With r2SCAN+rVV10, we obtain for a Ga_Mo center in tetragonal BaMoO4 (25% Ga) a total spin moment m_s of the cell of 3 Bohr magnetons and a max. atomic spin moment m_s of 0.704 Bohr magnetons. With rVV10, we obtain for a Pd_Bi center (site 2 of 2) in SrBi2O4 in C2/m, monoclinic (25% Pd) (remark: doubtful: the moment doesn't fit the electron count, so bands are partly filled on this k-mesh) a total spin moment m_s of the cell of 0.800 Bohr magnetons and a max. atomic spin moment m_s of 0.283 Bohr magnetons. With r2SCAN+D3(BJ), we obtain for a V_F[0] center (site 5 of 6) in BaRh2F12 in P-1, triclinic (30-atom cell) a total spin moment m_s of the cell of 7 Bohr magnetons and a max. atomic spin moment m_s of 1.031 Bohr magnetons. Calculations on a Tc_Mn center in Rb2NaMnO4 in P2_1/m, monoclinic (1 in 4) with HSE06 hybrid DFT (remark: doubtful: the run may have ended in a false, metastable or unconverged electronic or spin state) yield a total spin moment m_s of the cell of 4 Bohr magnetons.